Computed values

formula & space group & method & remark & result \\
\hline
Sr3Th2PuAs6 & C2/m & r²SCAN+rVV10 & - & energy above the ground-state hull 6 meV/atom; cohesive energy E$_c$ 4.90 eV atom⁻¹; ρ$_{calc}$ 6.82 g/cm³; formation energy with SOC -1.520 eV atom⁻¹ \\
C22H32N6O6 & P-1 & r²SCAN+rVV10 & - & energy above the ground-state hull 169 meV/atom; cohesive energy E$_c$ 4.67 eV atom⁻¹; ρ$_{calc}$ 1.46 g/cm³ \\
O$_{13}$Tl$_2$V$_5$ & I4mm, no. 107 & r²SCAN+U & - & energy above the ground-state hull 9 meV/atom; ρ$_{calc}$ 4.45 g/cm³; formation energy with SOC -2.153 eV atom⁻¹ \\
LiO$_4$PtRh & Imma, no. 74 & r2SCAN & - & energy above the ground-state hull 0.0 meV/atom; cohesive energy E$_c$ 4.58 eV atom⁻¹; ρ$_{calc}$ 7.72 g/cm³; formation energy with SOC -1.152 eV atom⁻¹ \\
AgCrS$_4$Ti & I2$_1$2$_1$2$_1$, no. 24 & r2SCAN & - & energy above the ground-state hull 4 meV/atom; cohesive energy E$_c$ 4.33 eV atom⁻¹; ρ$_{calc}$ 4.14 g/cm³ \\
C$_{11}$H$_{13}$NO$_4$ & P-1, no. 2 & r²SCAN+rVV10 & - & energy above the ground-state hull 201 meV/atom; cohesive energy E$_c$ 4.85 eV atom⁻¹; ρ$_{calc}$ 1.48 g/cm³ \\
CsCuO$_2$ & Cmcm, no. 63 & r2SCAN & - & energy above the ground-state hull 0.0 meV/atom; cohesive energy E$_c$ 3.71 eV atom⁻¹; ρ$_{calc}$ 4.33 g/cm³ \\
InNa$_2$Se$_4$Tl & I-4, no. 82 & r²SCAN+rVV10 & - & energy above the ground-state hull 37 meV/atom; cohesive energy E$_c$ 3.07 eV atom⁻¹; ρ$_{calc}$ 4.70 g/cm³; formation energy with SOC -0.811 eV atom⁻¹ \\
AgF$_6$Ta & C2/m, no. 12 & r2SCAN & - & energy above the ground-state hull 10 meV/atom; cohesive energy E$_c$ 4.97 eV atom⁻¹; ρ$_{calc}$ 5.15 g/cm³; formation energy with SOC -2.952 eV atom⁻¹ \\
Ba$_2$Cu & C2/m, no. 12 & r²SCAN+rVV10 & - & energy above the ground-state hull 21 meV/atom; cohesive energy E$_c$ 2.85 eV atom⁻¹; ρ$_{calc}$ 4.30 g/cm³ \\
P$_4$Pr$_3$Rb$_3$S$_{16}$ & P-1, no. 2 & r²SCAN+rVV10 & 4f levels left out & energy above the ground-state hull 0.0 meV/atom; ρ$_{calc}$ 3.16 g/cm³ \\
C$_{13}$H$_{13}$F$_3$O$_2$ & P-1, no. 2 & r²SCAN+rVV10 & - & energy above the ground-state hull 194 meV/atom; cohesive energy E$_c$ 4.90 eV atom⁻¹; ρ$_{calc}$ 1.56 g/cm³ \\